| Formula | Symmetry | Case | Method | Remark | Result |
|---|---|---|---|---|---|
| NiRh2Hf | P4/mmm, no. 123 | - | GGA-PBEsol | - | elastic constant C13 184.7 GPa; elastic constant C33 332.6 GPa; elastic constant C44 141.4 GPa; Poisson's ratio (Hill average) 0.287; longitudinal speed of sound in a polycrystal 5.402 km/s; transverse speed of sound in a polycrystal 2.951 km/s |
| NbCoCa2O6 | P21/c, no. 14 | at 300 K | r²SCAN+U | - | lattice thermal conductivity within one 100 nm grain (a) 5.3 W/(m K); lattice thermal conductivity within one 100 nm grain (b) 5.0 W/(m K); lattice thermal conductivity within one 100 nm grain (c) 5.2 W/(m K) |
| SnNaN | P63mc, no. 186 | at 600 K | r²SCAN+rVV10 | - | cubic forces at classical thermal displacements percent of harmonic 27; four phonon percent of heat carrying phonons scattering 21; tunnelling percent of conductivity 2 |
| Zr3TiSb2 | Immm | - | r²SCAN | - | plasma frequency 2.18 eV; rms Fermi velocity 3.38 ×10⁵ m/s; resistivity times mean free path 38.7 ×10⁻¹⁶ Ω m²; lowest plasma frequency 2.10 eV; highest plasma frequency 2.27 eV; resistivity times mean free path along best axis 38.2 ×10⁻¹⁶ Ω m² |
| SrSi2-type BaSi2 | - | cerium at the barium position, 1 in 8 | HSE06 | doubtful | net spin moment of the cell 2 μB |
| Li4Ni3MnP4O16 | Pm, no. 6 | - | r²SCAN+U | - | nearest neighbours (P–O) 1.52 Å; nearest neighbours (Ni–O) 2.02 Å; nearest neighbours (Li–O) 2.07 Å; nearest neighbours (Mn–O) 2.11 Å |
| Sr3MgGa3 | Cmcm | - | r²SCAN | - | states at the Fermi level 0.64 per eV per atom |
| SnCrCuS4 | Imma, no. 74 | - | r²SCAN | - | Neel temperature 91 K; mean field temperature 133 K; Curie Weiss temperature -10 K; magnon bandwidth 38 meV; fastest magnon speed 9.5 km/s; slowest magnon speed 5.4 km/s |
| Mn3Ba3N5 | P-1, no. 2 | - | r²SCAN | - | mean field temperature 771 K; Curie Weiss temperature -898 K; magnon bandwidth 252 meV; fastest magnon speed 62 km/s |
| GdMgRuB6 | Pmma | - | Boltzmann equation in r²SCAN | without scattering by electrons or spins; metallic, and in good metals electrons carry most of the heat; the lattice part leaves out scattering by electrons, so may be too high | ratio of the best direction's lattice thermal conductivity to the worst's at 300 K by the Boltzmann equation in r2SCAN 1.79; lattice thermal conductivity in its worst direction at 300 K by the Boltzmann equation in r2SCAN 17.78 W/(m K); mean lattice thermal conductivity in r2SCAN at 300 K 25.0 W/(m K) |
| MgMnSn | P4/nmm | - | GGA-PBEsol | - | density of states within about 0.2 eV of the Fermi level 0.697 states/eV per atom; spin polarisation near the Fermi level -27.74 %; shear modulus (Hill average) 29.97 GPa; Young's modulus (Hill average) 77.28 GPa; elastic constant C11 110.8 GPa; elastic constant C12 32.49 GPa |
| TiCuAgS3 | P21/m, no. 11 | - | r²SCAN | - | energy above hull 40 meV/atom; cohesive energy 4.22 eV/atom; density 4.78 g/cm³ |
| Ag2CoPdF6 | P-1 | - | r²SCAN+U | - | electron mass (at 19° from b) 3.1 m_e; electron mass (at 18° from [10−1]) 6.3 m_e; electron mass (at 21° from [1−11]) 31 m_e |
| CdHfF6 | Fm-3m | at 16 GPa | r²SCAN | - | lattice constant a 8.042 Å; density 5.172 g/cm³; mean distance to the nearest neighbour 1.958 Å; mean distance from the Hf site to its 6 nearest neighbours 1.941 Å |
| Pd2Ca2Ge | Fdd2, no. 43 | - | r²SCAN | - | electron phonon coupling lambda 0.21; three lowest branches share of lambda 22 %; superconducting temperature 0.00 K; superconducting temperature anisotropic 0.00 K; Sommerfeld coefficient with phonon enhancement 3.3 mJ/(K² mol of formula units); states of both spins at Fermi level 0.23 per eV per atom |
| Pt2IrNi2 | R-3m, no. 166 | - | r²SCAN | - | nearest neighbours (Ni–Ir) 2.58 Å; nearest neighbours (Ni–Pt) 2.63 Å |